With r2SCAN meta-GGA, we obtain for the CrPd$_{5}$Au$_{6}$(001) surface in Immm (film thickness 17.9 Å) (remark: not the ground state) a magnetization M of 0.3 Bohr magnetons per atom.

With r2SCAN meta-GGA, we obtain for Th$_{3}$MnSi$_{5}$ in P$\bar{6}$2c a magnetization M of 0.0 Bohr magnetons per atom.

Calculations on Fe2AlSi in Fm-3m with r2SCAN meta-GGA yield a magnetization M of 0.1 Bohr magnetons per atom.

With r2SCAN meta-GGA, we obtain for Lu$_{2}$Zn$_{2}$O$_{5}$ in P2$_{1}$/c a magnetization M of 0.0 Bohr magnetons per atom.

Calculations on CaCdHf$_{2}$O$_{6}$ in R$\bar{3}$ with HSE06 hybrid DFT yield a magnetization M of 0.0 Bohr magnetons per atom.

With r²SCAN+U, we obtain for Tl$_{2}$WF$_{7}$ in Cc a magnetization M of 0.1 Bohr magnetons per atom.

Calculations on CuNb$_{2}$O$_{6}$ in P4$_{2}$/mnm with r²SCAN+rVV10 yield a magnetization M of 0.1 Bohr magnetons per atom.

Calculations on RbEuO$_{2}$ in R$\bar{3}$m with r2SCAN meta-GGA yield a magnetization M of 1.5 Bohr magnetons per atom.

With r2SCAN meta-GGA, we obtain for Ti2Se3 in Cc a magnetization M of 0.0 Bohr magnetons per atom.

With HSE06 hybrid DFT, we obtain for RuCoAl in Cmcm (biaxial ε$_{∥}$ = +1.6%, (001) plane) a magnetization M of 1.0 Bohr magnetons per atom.

Calculations on BaFeTe$_{3}$ in Amm2 with r2SCAN meta-GGA (remark: the magnetic order is undecided) yield a magnetization M of 0.0 Bohr magnetons per atom.

Calculations on Mn$_{2}$Ir$_{4}$GaGe in R$\bar{3}$m with r2SCAN meta-GGA yield a magnetization M of 1.1 Bohr magnetons per atom.

Calculations on Cs$_{12}$Pb$_{11}$CuBr$_{24}$Cl$_{12}$ in P$\bar{1}$ with HSEsol (remark: the magnetic order is undecided) yield a magnetization M of 0.0 Bohr magnetons per atom.

Calculations on Tl$_{2}$Cr$_{2}$TaSe$_{6}$ in C2/m with r²SCAN+rVV10 yield a magnetization M of 0.6 Bohr magnetons per atom.

With HSE06 hybrid DFT, we obtain for FeRuPt2 in P4/mmm a magnetization M of 1.2 Bohr magnetons per atom.

With r²SCAN+rVV10, we obtain for gamma-Er$_{2}$Si$_{2}$O$_{7}$ (remark: 4f moments left out) a magnetization M of 0.0 Bohr magnetons per atom.

With r2SCAN meta-GGA, we obtain for CaZnHf$_{2}$N$_{4}$ in C2/m a magnetization M of 0.0 Bohr magnetons per atom.

Calculations on C$_{26}$H$_{24}$Br$_{2}$CuN$_{4}$O$_{8}$ in P$\bar{1}$ with r²SCAN+rVV10 yield a magnetization M of 0.0 Bohr magnetons per atom.

With r2SCAN meta-GGA, we obtain for Sc$_{2}$NS in P6$_{3}$/mmc a magnetization M of 0.0 Bohr magnetons per atom.

With DFT (PBEsol), we obtain for NaNbO$_{3}$ in Pc a magnetization M of 0.0 Bohr magnetons per atom.

With r²SCAN+rVV10, we obtain for (NO2)MoOF5 in Cm a magnetization M of 0.0 Bohr magnetons per atom.

With HSE06+D3, we obtain for ScGa15S16 in P3m1 a magnetization M of 0.0 Bohr magnetons per atom.

Calculations on Li$_{18}$Rh$_{4}$Be$_{3}$H$_{15}$ in I4mm with r2SCAN meta-GGA yield a magnetization M of 0.0 Bohr magnetons per atom.

With r²SCAN+rVV10, we obtain for NiCuF6 in R-3 (remark: doubtful) a magnetization M of 0.1 Bohr magnetons per atom.

With r2SCAN meta-GGA, we obtain for Hf$_{4}$TiIn in C2/m a magnetization M of 0.1 Bohr magnetons per atom.

With r2SCAN meta-GGA, we obtain for CrRhAs in P-62m a magnetization M of 0.0 Bohr magnetons per atom.

Calculations on CuSi in P6$_{3}$/mmc with r2SCAN meta-GGA yield a magnetization M of 0.0 Bohr magnetons per atom.

With r2SCAN meta-GGA, we obtain for Y$_{3}$AsSe$_{2}$ in Immm a magnetization M of 0.0 Bohr magnetons per atom.

Calculations on Fe$_{2}$CoInN in P4/mmm with r2SCAN meta-GGA yield a magnetization M of 1.1 Bohr magnetons per atom.

Calculations on PrW4Si2 in Cmmm with r2SCAN meta-GGA (remark: 4f moments left out) yield a magnetization M of 0.0 Bohr magnetons per atom.

Calculations on the MgVO$_{3}$(010) surface in Cmcm (film thickness 20.3 Å) with HSE12s yield a magnetization M of 0.2 Bohr magnetons per atom.

Calculations on MnCo in Pm$\bar{3}$m (under uniaxial strain of +4.5% in the [001] direction, other dimensions fixed) with DFT-LDA yield a magnetization M of 2.0 Bohr magnetons per atom.